Simulation summary

Within r2SCAN, MgAgAu2 (Pmmn) is found to have a states at the Fermi level per eV per atom of its element (Ag 4d) of 0.034 and a states at the Fermi level per eV per atom of its element (Au 5d) of 0.056. Within r2SCAN+rVV10, KLiZrTe3 (P21/m) is found to have a volume of 31.3 Å³ per atom. Within r2SCAN+rVV10, non-crystalline Ge22Sb43Te35 (remark: a learned potential made the glass; this method failed its lab check; its conductivities tend to be low) is found to have a Allen-Feldman thermal conductivity (100 K) of 0.151 W/(m K), a Allen-Feldman thermal conductivity (150 K) of 0.157 W/(m K), a Allen-Feldman thermal conductivity (200 K) of 0.160 W/(m K), a Allen-Feldman thermal conductivity (250 K) of 0.161 W/(m K), a Allen-Feldman thermal conductivity (400 K) of 0.162 W/(m K) and a Allen-Feldman thermal conductivity (500 K) of 0.162 W/(m K). K2BaBr6 (P-1) was studied in r2SCAN+rVV10, where its mean electron mass equals 6.70 electron masses. Within r2SCAN, sodium yttrium orthosilicate (NaYSiO4) (Pnma) is found to have an electronic permittivity of 2.87, an ionic permittivity of 4.91, a refractive index of 1.70, a birefringence of 0.046, a reflectance below the gap of 0.067 and an electronic polarisability of 8.41 Å³ per formula unit. When NaYSiO4 (hexagonal) is measured, the refractive index is 1.804 (at 589 nm, along c). Pm-3m Ca3SnO(110) on Pnna SnWO4(110) was studied in r2SCAN+rVV10, where its work of separation equals 1.58 J/m² and its shortest distance across equals 2.26 Å. Within r2SCAN, ZnPaF6 (Fm-3m) is found to have an electrons per atom (filled shells, Zn 3d) of 9.9, a band centre from the valence band top (filled shells, Zn 3d) of -6.77 eV, an electrons per atom (filled shells, Pa 6d) of 1.1, a band centre from the valence band top (filled shells, Pa 6d) of -7.18 eV, an electrons per atom (filled shells, Pa 5f) of 1.7 and a band centre from the valence band top (filled shells, Pa 5f) of -2.43 eV. Ba8Cu8O19 (P1) was studied in HSE06, where its calculated gap of one spin equals 1.71 eV. CaPdZn2Si (Imm2) was studied in r2SCAN, where its elastic constant (C11) equals 130 GPa, its elastic constant (C12) equals 43.3 GPa, its elastic constant (C13) equals 71.9 GPa, its elastic constant (C22) equals 113 GPa, its elastic constant (C23) equals 84.7 GPa and its elastic constant (C33) equals 120 GPa. Within r2SCAN, Ba2SrLa3Ca6 (I4mm) (+3% biaxial strain in the (110) plane) is found to have a density of states within about 0.4 eV of the Fermi level of 1.445 states/eV per atom, an energy relative to the unstrained cell of 5.393 meV/atom and a mean in-plane stress, positive in tension of 0.646 GPa. KSnS3 (P-1) was studied in r2SCAN+rVV10 shifted to the HSE06 gap, where its calculated onset above band gap equals 0.21 eV, its onset of direct absorption at 10 per μm equals 3.23 eV, its direct absorption at 589 nm equals 0.00 per μm and its efficiency of an ideal solar cell 0.5 μm thick by direct absorption equals 10.3 %. Si3Ge3N8 (Cc) was studied in HSE06, where its calculated band gap equals 5.09 eV. Ga5As3Se3 (Pmm2) was studied in r2SCAN+rVV10, where its elastic constant (C11) equals 121 GPa, its elastic constant (C12) equals 13.9 GPa, its elastic constant (C13) equals 35.4 GPa, its elastic constant (C22) equals 116 GPa, its elastic constant (C23) equals 35.8 GPa and its elastic constant (C33) equals 82.4 GPa. calcium tellurate (CaTeO4) (P21/c) was studied in r2SCAN, where its shear modulus equals 68.5 GPa, its Young's modulus equals 171 GPa, its Poisson ratio equals 0.25, its density equals 4.98 g/cm³, its hydrostatic bulk modulus equals 102 GPa and its universal anisotropy index equals 3.7. Within r2SCAN, La2Rh3Al (R-3m) is found to have a nearest neighbours (Rh–Al) of 2.58 Å and a nearest neighbours (La–Rh) of 2.87 Å. TiNiPt6 (P4/mmm) was studied in r2SCAN, where its electrons per atom (filled shells, Ti 3d) equals 2.8, its band centre from the Fermi level (filled shells, Ti 3d) equals -3.02 eV, its electrons per atom (filled shells, Ni 3d) equals 8.7, its band centre from the Fermi level (filled shells, Ni 3d) equals -2.12 eV, its electrons per atom (filled shells, Pt 5d) equals 8.9 and its band centre from the Fermi level (filled shells, Pt 5d) equals -3.71 eV. Within r2SCAN+U, DyCu(TeO3)2Cl (P21/c) is found to have an electrons per atom (filled shells, Te 5p) of 1.9, a band centre from the valence band top (filled shells, Te 5p) of -4.22 eV, an electrons per atom (filled shells, Cl 3p) of 5.7, a band centre from the valence band top (filled shells, Cl 3p) of -0.98 eV, an electrons per atom (filled shells, O 2p) of 5.0 and a band centre from the valence band top (filled shells, O 2p) of -2.79 eV. I4/mcm Ta5Si3(110) on P61 In2Se3(10-10) was studied in r2SCAN+rVV10 with HSE06 band edges (remark: this method failed a lab check: a barrier's change between two metals on one substrate), where its electron barrier equals 0.639 eV and its hole barrier equals 1.23 eV. LaCrSnO6 (P-31c) was studied in r2SCAN+U, where its volume equals 13.3 Å³ per atom. Within r2SCAN, BaSr3Zn4 (P4/mmm) is found to have a resistivity times mean free path along worst axis of 18.0 ×10⁻¹⁶ Ω m². La2O2(O2) (C2/m) (at a temperature of 300 K) was studied in r2SCAN, where its lattice thermal conductivity within one 100 nm grain (a) equals 5.6 W/(m K), its lattice thermal conductivity within one 100 nm grain (b) equals 5.4 W/(m K) and its lattice thermal conductivity within one 100 nm grain (c) equals 4.2 W/(m K). Within r2SCAN, Ti6FeS2 (P-62m) is found to have a mean Bader basin volume (Ti) of 11.7 Å³, a mean Bader basin volume (Fe) of 20.0 Å³ and a mean Bader basin volume (S) of 19.8 Å³. Within r2SCAN, KHgPdF6 (C2) is found to have an electron density of states mass of 10 m_e, an effective density of conduction states at 300 K of 8.4e+20 per cm³, a distance to the next conduction band of its spin of 0.96 eV, a distance to the conduction bottom of the other spin of 0.32 eV, a hole mass of 32 m_e and a hole density of states mass of 18 m_e. Within r2SCAN with HSE06 band edges, the AlGaAs2 (001)/ScAl3 interface (remark: this method failed its lab check) is found to have an electron barrier of 0.54 eV and a hole barrier of 1.20 eV.